Q: What does r2SCAN give for Sc3Se2S (space group Immm, no. 71)?
A: The unit cell volume (12 atoms) is 234.4 Å³ and the volume per atom is 19.53 Å³.